DFT results

YCuAu4Ga2 (R-3m) by r2SCAN -> interband ε2 (3 eV) 8.7, interband ε2 (5 eV) 6.8
Ca2Pd3AgGe4 (P-4m2) by r2SCAN -> interband ε2 (0.5 eV) 76, interband ε2 (0.75 eV) 45, interband ε2 (1 eV) 33, interband ε2 (1.25 eV) 24, interband ε2 (1.5 eV) 18, interband ε2 (2 eV) 8.7
Hf2Zn2In (Cmmm) by r2SCAN -> interband ε2 (3 eV) 15, interband ε2 (5 eV) 11
TiV3N4 (Pm-3m) by r2SCAN -> interband ε2 (3 eV) 7.9, interband ε2 (5 eV) 8.1
Sr2PdAu (P21/m) by r2SCAN -> interband ε2 (3 eV) 8.0, interband ε2 (5 eV) 3.4
In2AsSe (P4/mmm) by r2SCAN -> interband ε2 (3 eV) 22, interband ε2 (5 eV) 7.3
LaCu5Ga7 (Imm2) by r2SCAN -> interband ε2 (3 eV) 15, interband ε2 (5 eV) 8.6
Y2ZrIr4Ge3 (P-4m2) by r2SCAN -> interband ε2 (3 eV) 16, interband ε2 (5 eV) 11
NiSn4 (Ccce) by r2SCAN -> interband ε2 (0.5 eV) 80, interband ε2 (0.75 eV) 71, interband ε2 (1 eV) 59, interband ε2 (1.25 eV) 52, interband ε2 (1.5 eV) 54, interband ε2 (2 eV) 36
Li3Pd4Ge (I4/mmm) by r2SCAN -> interband ε2 (3 eV) 9.0, interband ε2 (5 eV) 4.4
Hf2Fe2Al (Cmmm) by r2SCAN -> interband ε2 (0.5 eV) 45, interband ε2 (0.75 eV) 37, interband ε2 (1 eV) 32, interband ε2 (1.25 eV) 29, interband ε2 (1.5 eV) 27, interband ε2 (2 eV) 25
Mg3Ag4Ga (R-3m) by r2SCAN -> interband ε2 (3 eV) 9.0, interband ε2 (5 eV) 2.0
SrBiO3 (R-3c) by r2SCAN -> interband ε2 (0.5 eV) 0.07, interband ε2 (0.75 eV) 0.06, interband ε2 (1 eV) 0.07, interband ε2 (1.25 eV) 0.06, interband ε2 (1.5 eV) 0.06, interband ε2 (2 eV) 0.06
BaCaCu2Zn2 (P-3m1) by r2SCAN -> interband ε2 (0.5 eV) 62, interband ε2 (0.75 eV) 34, interband ε2 (1 eV) 29, interband ε2 (1.25 eV) 29, interband ε2 (1.5 eV) 21, interband ε2 (2 eV) 12
BaMgZnSn2 (I-4m2) by r2SCAN -> interband ε2 (0.5 eV) 23, interband ε2 (0.75 eV) 12, interband ε2 (1 eV) 15, interband ε2 (1.25 eV) 24, interband ε2 (1.5 eV) 22, interband ε2 (2 eV) 24
ScZr5Ru6 (Cmmm) by r2SCAN -> interband ε2 (3 eV) 20, interband ε2 (5 eV) 14
Sc2TaNbGe2 (P-4m2) by r2SCAN -> interband ε2 (0.5 eV) 36, interband ε2 (0.75 eV) 22, interband ε2 (1 eV) 18, interband ε2 (1.25 eV) 20, interband ε2 (1.5 eV) 23, interband ε2 (2 eV) 20
HfZrBi (P4/nmm) by r2SCAN -> interband ε2 (3 eV) 13, interband ε2 (5 eV) 11
HfCr4Al (F-43m) by r2SCAN -> interband ε2 (0.5 eV) 72, interband ε2 (0.75 eV) 49, interband ε2 (1 eV) 34, interband ε2 (1.25 eV) 31, interband ε2 (1.5 eV) 26, interband ε2 (2 eV) 24
Zr2Au4Zn3 (C2/m) by r2SCAN -> interband ε2 (0.5 eV) 59, interband ε2 (0.75 eV) 36, interband ε2 (1 eV) 31, interband ε2 (1.25 eV) 26, interband ε2 (1.5 eV) 24, interband ε2 (2 eV) 22
SrRh12Si6 (R-3m) by r2SCAN -> interband ε2 (0.5 eV) 72, interband ε2 (0.75 eV) 47, interband ε2 (1 eV) 31, interband ε2 (1.25 eV) 25, interband ε2 (1.5 eV) 20, interband ε2 (2 eV) 18
Sr5InAl5 (P-6m2) by r2SCAN -> interband ε2 (0.5 eV) 50, interband ε2 (0.75 eV) 31, interband ε2 (1 eV) 34, interband ε2 (1.25 eV) 24, interband ε2 (1.5 eV) 20, interband ε2 (2 eV) 17
LaBiSe (P4/nmm) by r2SCAN+rVV10 -> interband ε2 (3 eV) 11, interband ε2 (5 eV) 8.8
Ba2RhAuGa (P4/nmm) by r2SCAN -> interband ε2 (0.5 eV) 39, interband ε2 (0.75 eV) 32, interband ε2 (1 eV) 30, interband ε2 (1.25 eV) 28, interband ε2 (1.5 eV) 19, interband ε2 (2 eV) 10
Sr2Au4GaSn3 (P-4m2) by r2SCAN -> interband ε2 (0.5 eV) 47, interband ε2 (0.75 eV) 34, interband ε2 (1 eV) 23, interband ε2 (1.25 eV) 19, interband ε2 (1.5 eV) 21, interband ε2 (2 eV) 15
Cu2FeO4 (I41/amd) by r2SCAN+U -> interband ε2 (3 eV) 7.7, interband ε2 (5 eV) 2.2
YScRhIr (F-43m) by r2SCAN -> interband ε2 (0.5 eV) 135, interband ε2 (0.75 eV) 71, interband ε2 (1 eV) 47, interband ε2 (1.25 eV) 25, interband ε2 (1.5 eV) 18, interband ε2 (2 eV) 9.7
filled skutterudite PrRu4P12 by r2SCAN -> interband ε2 (3 eV) 13, interband ε2 (5 eV) 17
WMo (Cmme) by r2SCAN -> interband ε2 (0.5 eV) 17, interband ε2 (0.75 eV) 24, interband ε2 (1 eV) 21, interband ε2 (1.25 eV) 18, interband ε2 (1.5 eV) 20, interband ε2 (2 eV) 29
LaSbTe (Pnma) by r2SCAN+rVV10 -> interband ε2 (3 eV) 11, interband ε2 (5 eV) 11
Ca2MgNi4As3 (P-4m2) by r2SCAN -> interband ε2 (3 eV) 6.8, interband ε2 (5 eV) 6.7
La5Pd6 (Cmmm) by r2SCAN -> interband ε2 (3 eV) 12, interband ε2 (5 eV) 7.3